Simulation summary

Ba4Ga2O7 [P21/c], N on O's site, site 2a at 0 0 0
functional: r2SCAN with HSE06 band edges
emission width at 300 K (electron capture at charge 0): 0.62 eV